First-principles data

With r2SCAN, we obtain for KBaAs (space group F-43m) a cell volume of 475.3 Å³ and a number of atoms in the cell of 12.